{"formula": "rhombohedral K4La3ScTe8", "sg": "R-3m", "xc": "r2SCAN+rVV10", "formation energy per atom [eV/atom]": -1.66}
{"formula": "tetragonal BaAg2Cl8", "sg": "I422", "xc": "r2SCAN+rVV10", "electron effective mass in the ab plane [m₀]": 1.4, "electron mass parallel to the c-axis [m₀]": 0.60}
{"formula": "triclinic CaCdSi2O6", "sg": "P-1", "xc": "r2SCAN meta-GGA", "conduction-band density-of-states effective mass [m₀]": 0.48, "conduction band effective density of states N_c at 300 K [cm^-3]": 8.3e+18, "ΔE to next CB [eV]": 2.08, "hole eff. mass [m₀]": 4.6, "m*_DOS,h [m₀]": 6.9, "effective DOS N_v (T = 300 K) [cm^-3]": 4.6e+20}
{"formula": "La6Bi2PTe3", "sg": "C2/m", "xc": "r2SCAN+rVV10", "formation energy per atom [eV/atom]": -1.69}
{"formula": "monoclinic Al2B2AsP3", "sg": "Pm", "xc": "PBE0", "computed E_g [eV]": 2.14}
{"formula": "trigonal Rb3AcNb2O8", "sg": "P-3m1", "xc": "r2SCAN meta-GGA", "computed direct gap E_g,dir with spin-orbit coupling included [eV]": 4.88}
{"formula": "tetragonal AgCuTl2S4", "sg": "I-4", "xc": "PET-OMAD-S (machine-learned potential)", "Hill-averaged shear modulus G_H [GPa]": 17.37, "VRH-averaged elastic modulus E [GPa]": 47.58, "elastic stiffness c11 [GPa]": 71.53, "elastic stiffness c12 [GPa]": 53.14, "elastic stiffness c13 [GPa]": 55.75, "elastic stiffness c33 [GPa]": 76.04}
{"formula": "tetragonal Ca2RhPt3Ga4", "sg": "P-4m2", "xc": "r2SCAN meta-GGA", "mean atoms-in-molecules (AIM) charge on Ca [e]": 1.47, "mean atoms-in-molecules (AIM) charge on Rh [e]": -0.67, "mean atoms-in-molecules (AIM) charge on Pt [e]": -1.38, "mean atoms-in-molecules (AIM) charge on Ga [e]": 0.47}
{"formula": "MgW4O12", "sg": "P1", "xc": "r2SCAN+U", "ρ × λ (worst axis) [×10⁻¹⁶ Ω m²]": 73.9, "transport spin polarization [%]": 35}
{"formula": "monoclinic SiPN3", "sg": "P2_1", "xc": "r2SCAN meta-GGA", "electron Fröhlich coupling constant": 1.33, "electron polaron binding energy [meV]": 160, "polaron effective mass m*_p (electron) [m₀]": 1.1, "Frohlich coupling strength for holes": 1.99, "E_bind of the hole polaron [meV]": 235, "hole polaron effective mass [m₀]": 2.8}
{"formula": "rhombohedral CaCd2Zn2Te5", "sg": "R3m", "case": "uniaxial strain ε = +0.75% along [0001]", "xc": "HSE06 hybrid DFT", "mean strain normal to the load axis [%]": -0.220}
{"formula": "trigonal ordered Cs1.5Rb0.5CoBr4", "sg": "P-3m1", "xc": "r2SCAN+U+rVV10", "electron effective mass in the ab plane [m₀]": 29}